[r2SCAN] tetragonal La2Pd4ZnSb3 in P-4m2: ΔH_f = -0.9 eV per atom
[r2SCAN+U and HSE06] orthorhombic sodium tetrachlorocobaltate in Pnma: wavenumber of the most intense infrared band = 291 cm⁻¹, intensity of the strongest infrared line = 114 km/mol, total infrared absorption intensity = 816 km/mol, highest longitudinal-optic (LO) polar mode frequency = 343 cm⁻¹
[HSE06 + spin-orbit coupling] cubic MgCu4Sn in F-43m: S_undoped(300 K) = 6 μV/K, S_undoped(600 K) = 11 μV/K, S_undoped(900 K) = 17 μV/K
[r2SCAN with HSE06 band edges] tetragonal CuZn2GaS4 in I-42m, V_S, optimal growth conditions for forming the defect: ΔE_f(q = +2) with the Fermi energy at the VBM = 0.71 eV, ΔE_f(q = +1) with the Fermi energy at the VBM = 1.59 eV, ΔE_f(q = 0) with the Fermi energy at the VBM = 2.21 eV, ΔE_f(q = -1) with the Fermi energy at the VBM = 4.26 eV, ΔE_f(q = -2) with the Fermi energy at the VBM = 6.74 eV